Computed values

According to r2SCAN meta-GGA, BeCd₂SSe₂ (space group P3m1) (remark: without LO-TO splitting) has a highest zone-center phonon of 356 cm⁻¹.
According to r2SCAN meta-GGA, MgGa₂As₂ (space group R-3m) (remark: metallic, and in good metals electrons carry most of the heat) has a bulk over shear modulus of 1.69, a longitudinal sound speed of 4.89 km/s, a transverse sound speed of 2.82 km/s, a mean sound speed of 3.13 km/s, a Debye temperature of 336 K and a minimum lattice thermal conductivity of 0.76 W/(m K).
According to PET-OMat-S (machine-learned potential), Ba₂IrO₆ (space group Fm-3m) (+1.5% biaxial strain in the (110) plane) has an energy relative to the unstrained cell of 1.612 meV/atom and a mean in-plane stress, positive in tension of 1.111 GPa.
At the MACE-MPA-0 (machine-learned potential) level, ScTi₃Ag₄ (space group I4mm) shows an elastic constant C44 of 73.47 GPa, a Poisson's ratio (Hill average) of 0.328, a longitudinal speed of sound in a polycrystal of 4.766 km/s, a transverse speed of sound in a polycrystal of 2.409 km/s and an elastic Debye temperature of 307.4 K.
According to vdW-DF2, rock-salt KBr (space group Fm-3m) has a lattice constant a of 6.681 Å. In experiments on it, a = 6.57 Å (cubic).
According to r2SCAN meta-GGA, Mn₂CoNi₂PtAl₂ (space group P-4m2) has a density of 8.78 g/cm³.
At the r2SCAN meta-GGA level, BaZn2(AsO4)2 (space group R-3) shows an electron density of states mass of 0.39 m_e, an effective density of conduction states at 300 K of 6.2e+18 per cm³, a distance to the next conduction band of 2.10 eV, a hole mass of 2.7 m_e, a hole density of states mass of 7.2 m_e and an effective density of valence states at 300 K of 4.9e+20 per cm³.
According to r2SCAN+rVV10, LaAuBi₂ (space group I4/mmm) has a colour CIELAB (L*) of 82, a colour CIELAB (a*) of -1, a colour CIELAB (b*) of 1 and a colour CIELAB (C*) of 1.
At the r2SCAN+U shifted to the HSE06 gap level, MgGe₄V₈O₁₆F₈ (space group P1) shows a refractive index at 589 nm (at 37° from a) of 1.82, a refractive index at 589 nm (at 45° from c) of 2.17 and a refractive index at 589 nm (at 37° from b) of 2.92.
At the r2SCAN meta-GGA level, Ca₃NbN₃ (space group Cmcm) (at 300 K) shows a frequency below which heat is carried in 100 nm grains (50%) of 95 cm-1 and a frequency below which heat is carried in 100 nm grains (90%) of 258 cm-1.
According to r2SCAN, corrected for spin-orbit coupling, CsCdInTe₃ (space group C2/c) has a formation energy of -0.8 eV per atom.
At the r2SCAN meta-GGA level, GdRh₂Si₂ (space group I4/mmm) shows a bulk modulus of 162 GPa.
According to r2SCAN meta-GGA, TiFe6Ga (space group Cmmm) has a unscreened plasma energy of free electrons of 3.91 eV, a least unscreened plasma energy over polarisations of 3.58 eV, a lowest plasmon of 16.26 eV, a sunlight absorbed by an opaque piece of 41 %, a daylight through a 10 nm film of 23 % and a width of hyperbolic range of 0.00 eV.
At the SevenNet-0 (machine-learned potential) level, Ag₆TeO₆ (space group R-3) (remark: doubtful: it relaxed to a cell whose proportions differ from the given one's by over 8%) shows a volume of 15 Å³ per atom.
At the r2SCAN meta-GGA level, a randomly mixed alloy of Ir₀.₂₅Ni₀.₇₅Ge (space group Pnma) shows a volume of 14 Å³ per atom.
According to HSE06 hybrid DFT, Lu₃Ni₅O₁₂ (space group Ia-3d) has a calculated band gap of 1.8 eV.
At the r2SCAN meta-GGA level, Sc₆PtSe₂ (space group P-62m) shows a volume of 20 Å³ per atom.
At the r2SCAN meta-GGA level, CaAgCu₃Ni (space group Cm) shows a volume of 15 Å³ per atom.
According to r2SCAN+rVV10 shifted to the HSE06 gap, C₈H₁₀Cu₂F₄N₄O₂ (space group P2₁/c) has a refractive index at 589 nm (along b) of 1.58, a refractive index at 589 nm (at 10° from a) of 1.80 and a refractive index at 589 nm (at 37° from c) of 1.87.
At the r2SCAN+rVV10 with HSE06 band edges level, F-43m CdSe(110) on I-42d CuInTe2(110) shows a valence offset (film less substrate) of -1.01 eV.
At the r2SCAN meta-GGA level, the (010) surface of MgScZrN3 (space group Imm2) shows a surface energy of 1.3 J/m².
At the r2SCAN+rVV10 level, Ba₂CaPd₄Bi₃ (space group P-4m2) shows a states at the Fermi level of 0.48 per eV per atom.
At the r2SCAN meta-GGA level, BaCoSb₂ (space group Cmcm) (remark: With all its spins parallel, the crystal lies 38 meV per spin above this order in r2SCAN+rVV10, which is far less than in the model. So its spins don't follow the model, and none of these values can be relied on) shows a mean spins with what they induce (Co) of 1 μB.
According to r2SCAN meta-GGA, Ag₂BeSiTe₄ (space group I-42m) (temperature: 300) has a lattice thermal conductivity along c at 300 K by the Boltzmann equation in r2SCAN of 1.43 W/(m K).